DFT results

[r2SCAN meta-GGA] Na₂CrIr₂S₆ (C2/m): magnetic moment at the Cr site = 2.78 Bohr magnetons, magnetic moment at the Ir site = -0.18 Bohr magnetons
[r²SCAN+rVV10] KMnPu2Se4 (Cmcm): Fermi-level density of states g(EF) in the presence of SOC = 0.63 per eV per atom
[r2SCAN meta-GGA] CsBaRhO₃ (C2/m): Rh–O nearest-neighbor distance = 1.88 Å, Ba–O nearest-neighbor distance = 2.60 Å, Cs–O nearest-neighbor distance = 3.10 Å
[r²SCAN with HSE06 band edges] Hf₂RuPdBi₂ (I-42d), tin on the bismuth site, in the growth that favours it most: ΔEf(q = 0) with the Fermi energy at the VBM = 0.64 eV, ΔEf(q = -1) with the Fermi energy at the VBM = 0.65 eV